First-principles data

Calculations on NiCoSi4 (P4/mmm) with SevenNet-0 (machine-learned potential) yield a cell volume of 78.56 Å³ and a number of atoms in the cell of 6.
With r²SCAN, we obtain for Pt8ReO4(PO4)(SO4)6 (P2) a cell volume (48 atoms) of 668.6 Å³.
Calculations on Hg5As2I4 (I-4) with r2SCAN+rVV10 yield a cell volume of 761.9 Å³ and a number of atoms in the cell of 22.
Calculations on cubic SRO (Pm-3m, No. 221) with GGA-PBEsol yield a cell volume of 59.64 Å³, a number of atoms in the cell of 5 and a volume per atom of 11.93 Å³.
Calculations on LaGaAl (P-6m2, No. 187) with vdW-DF3-opt1 yield a cell volume (3 atoms) of 71.91 Å³ and a volume per atom of 23.97 Å³.
Calculations on Li4Ba5Cd2S9 (R3m) with r2SCAN+rVV10 yield a cell volume (hexagonal axes, 60 atoms) of 1556 Å³.
With r²SCAN, we obtain for Ba₃RuP₃ (P-1, No. 2) a cell volume of 1693 Å³, a number of atoms in the cell of 56 and a volume per atom of 30.24 Å³.
Calculations on LiBiOSe (P4/nmm, No. 129) with MS1 yield a cell volume of 142.0 Å³, a number of formula units Z of 2 and a volume per atom of 17.74 Å³.
With r²SCAN, we obtain for Sc₂PAs (R-3m, No. 166) a cell volume (hexagonal axes) of 235.6 Å³, a number of formula units Z of 3 and a volume per atom of 19.64 Å³.
With GGA-PBEsol, we obtain for Ca₃BPO₃ (P6₃/mmc, No. 194) a cell volume (Z = 2) of 257.4 Å³.
Calculations on In₂Al₃Sb₄As (R3m, No. 160) with HSE yield a cell volume (hexagonal axes) of 907.0 Å³, a number of atoms in the cell of 30 and a volume per atom of 30.23 Å³.
Calculations on zirconium titanate (ZrTiO₄) (Cmmm, No. 65) with PET-OMAD-S (machine-learned potential) yield a cell volume (12 atoms) of 138.0 Å³ and a volume per atom of 11.50 Å³.